MgSnAs$_{2}$ in No. 33 / DFT (PBEsol) / unit cell volume (Z = 4) 440.6 Å³